Simulation summary

Compound	Symmetry	Theory	Remark	Result
ZrRhAl5	P4/mmm	vdW-DF3-opt2	-	unit cell volume 119.1 Å³; number of formula units Z 1
Cr3B4	Immm, orthorhombic	PBEsol	-	unit cell volume (Z = 2) 109.2 Å³
In3AlSb4	P2/m, monoclinic	PET-MAD-S 1.6 (machine-learned potential)	doubtful	unit cell volume 215.4 Å³; number of formula units Z 1; volume per atom 26.93 Å³
LuO(NO3)	Aem2, orthorhombic	r2SCAN+rVV10	-	unit cell volume 277.7 Å³; number of formula units Z 4
Fe5GaAl2	P4_2/mmc, tetragonal	PBEsol	-	unit cell volume (Z = 2) 179.3 Å³; volume per atom 11.21 Å³
half-Heusler ZrPtSn	-	r2SCAN+rVV10	-	unit cell volume 256.9 Å³; number of atoms in the cell 12
PbFCl-type GdOBr	P4/nmm, tetragonal	PBE	-	unit cell volume 142.6 Å³; number of formula units Z 2
RuAl2	Fddd, orthorhombic	PET-OMat-S+D3(BJ) (machine-learned potential)	-	unit cell volume 327.2 Å³; number of formula units Z 8; volume per atom 13.63 Å³
Ta3Pt	Pm-3n, cubic	MACE-MPA-0 (machine-learned potential)	-	unit cell volume (8 atoms) 136.7 Å³
FeRh4ZnPb2	P4/mmm	MACE-MPA-0 (machine-learned potential)	-	unit cell volume 129.4 Å³; number of atoms in the cell 8
TaRuO4	Cmmm	CHGNet 0.3.0 (machine-learned potential)	-	unit cell volume (Z = 2) 139.1 Å³
Mg2ZnC3N6	C2/m, monoclinic	HSE06	-	unit cell volume 260.6 Å³; number of atoms in the cell 24; volume per atom 10.86 Å³
Mg3Pd4Al2	P-3m1, trigonal	r2SCAN	-	unit cell volume 138.6 Å³; number of formula units Z 1
Ca6SnSiNF	F-43m, cubic	PBEsol	-	unit cell volume 877.6 Å³; number of atoms in the cell 40; volume per atom 21.94 Å³
W3MoS8	Imm2, orthorhombic	PBE+D3(BJ)	-	unit cell volume 417.1 Å³; number of formula units Z 2
VRu	P4/mmm, tetragonal	HISS+SOC	-	unit cell volume 26.19 Å³; number of formula units Z 1